{"formula": "LiRbTe", "sg": "F-43m", "xc": "GGA-PBEsol", "unit cell volume (12 atoms) [Å³]": 460.7, "volume per atom [Å³]": 38.39}